NbHPo2 (R3m); r2SCAN+rVV10 shifted to the HSE06 gap; theoretical onset above band gap: 0.61 eV; onset of direct absorption at 10 per μm: 1.85 eV; direct absorption at 589 nm: 16 per μm; efficiency of an ideal solar cell 0.5 μm thick by direct absorption: 16.1 %
PdTcBr6 (C2/m); r2SCAN+rVV10 shifted to the HSE06 gap; theoretical onset above band gap: 0.35 eV; onset of direct absorption at 10 per μm: 2.34 eV; direct absorption at 589 nm: 1.3 per μm; efficiency of an ideal solar cell 0.5 μm thick by direct absorption: 17.8 %